r2SCAN+U run on BaPbFeNbO₆ in Aem2, no. 39 finished: total spin moment = 0.00 μB per formula unit
r2SCAN run on Ba10GdY4Cu15O35 in Pmmm finished: total spin moment = 0.00 μB per formula unit
PBEsol+SOC run on CuNi3 in Fmmm (remark: another spin order may be lower) finished: total spin moment = 1.44 μB per formula unit
HSE06 run on PbFCl-type ErOCl (remark: another spin order may be lower) finished: total spin moment = 3.0 μB per formula unit
BEEF-vdW run on Li₃Rh₂Zn₄ in P3̄m1, no. 164 finished: total spin moment = 0.00 μB per formula unit
PBE run on ScNi₆Si₆ in P6/mmm, no. 191 finished: total spin moment = 0.00 μB per formula unit
r2SCAN run on Mg₂ZnAs₂ in P2₁/m, no. 11 finished: total spin moment = 0.00 μB per formula unit
r2SCAN+rVV10 run on Zn₄TeSe₃ in P4̄3m, no. 215 finished: total spin moment = 0.00 μB per formula unit